Computed values

r2SCAN+rVV10 gives SrPdH4 [C2/c] an elastic shear modulus of 21 GPa and an E of 53 GPa.
r2SCAN predicts that La2Ag4ZnGa3 [P-4m2] has an elastic shear modulus of 22.0 GPa, an E of 60.7 GPa, a Poisson's ratio (μ) of 0.38, a mass per unit volume of 7.74 g cm⁻³, a bulk modulus of elasticity of 81.7 GPa and an elastic anisotropy index Aᵁ of 1.1.
r2SCAN predicts that hexagonal InCr2Ti3N4 [P6_3/mmc, no. 194] has an elastic shear modulus of 133 GPa and an E of 328 GPa.
r2SCAN+rVV10 gives monoclinic Tl3Sr2PaS6 [C2/m, no. 12] an elastic shear modulus of 21.8 GPa, an E of 55.7 GPa, a Poisson's ratio (μ) of 0.28, a mass per unit volume of 5.98 g cm⁻³, a bulk modulus of elasticity of 41.4 GPa and an elastic anisotropy index Aᵁ of 0.69.
r2SCAN predicts that tetragonal La2Rh4GeSb3 [P-4m2, no. 115] has an elastic shear modulus of 42.0 GPa, an E of 114 GPa, a Poisson's ratio (μ) of 0.35, a mass per unit volume of 8.91 g cm⁻³, a bulk modulus of elasticity of 127 GPa and an elastic anisotropy index Aᵁ of 0.39.
r2SCAN predicts that orthorhombic cesium tungstate [Pnma, no. 62] has an elastic shear modulus of 6 GPa and an E of 17 GPa.
r2SCAN predicts that Ba2Rh2In [C2/c] has an elastic shear modulus of 19.4 GPa, an E of 52.0 GPa, a Poisson's ratio (μ) of 0.34, a mass per unit volume of 7.34 g cm⁻³, a bulk modulus of elasticity of 52.6 GPa and an elastic anisotropy index Aᵁ of 0.22.
r2SCAN predicts that cubic YRh2Al [Fm-3m, no. 225] has an elastic shear modulus of 56.1 GPa, an E of 150 GPa, a Poisson's ratio (μ) of 0.34, a mass per unit volume of 8.08 g cm⁻³, a bulk modulus of elasticity of 152 GPa and an elastic anisotropy index Aᵁ of 0.32.
r2SCAN+rVV10 gives C6H4Cl2CuN2S [P21/m] an elastic shear modulus of 8.8 GPa, an E of 23.2 GPa, a Poisson's ratio (μ) of 0.31, a mass per unit volume of 2.29 g cm⁻³, a bulk modulus of elasticity of 18.7 GPa and an elastic anisotropy index Aᵁ of 3.6.
r2SCAN+rVV10 gives rhombohedral magnesium cyanamide [R-3m, no. 166] an elastic shear modulus of 27 GPa and an E of 76 GPa.
PBEsol predicts that rhombohedral Mg2PtAuSnSb [R3m, no. 160] has an elastic shear modulus of 33 GPa and an E of 87 GPa.
r2SCAN gives hexagonal Zr3Ni2RuGa3 [P-62m, no. 189] an elastic shear modulus of 76.2 GPa, an E of 197 GPa, a Poisson's ratio (μ) of 0.29, a mass per unit volume of 8.09 g cm⁻³, a bulk modulus of elasticity of 157 GPa and an elastic anisotropy index Aᵁ of 0.08.
r2SCAN+rVV10 predicts that C13H14Co [Pc] has an elastic shear modulus of 7.9 GPa, an E of 19.8 GPa, a Poisson's ratio (μ) of 0.25, a mass per unit volume of 1.67 g cm⁻³, a bulk modulus of elasticity of 12.8 GPa and an elastic anisotropy index Aᵁ of 1.0.
r2SCAN predicts that monoclinic CaScGaSiO6 [P2_1/c, no. 14] has an elastic shear modulus of 63 GPa and an E of 160 GPa.
r2SCAN predicts that MnTi3S6 [R-3] has an elastic shear modulus of 44.2 GPa, an E of 105 GPa, a Poisson's ratio (μ) of 0.19, a mass per unit volume of 3.54 g cm⁻³, a bulk modulus of elasticity of 55.2 GPa and an elastic anisotropy index Aᵁ of 0.37.
r2SCAN predicts that triclinic ScMoO4 [P-1, no. 2] has an elastic shear modulus of 78 GPa and an E of 205 GPa.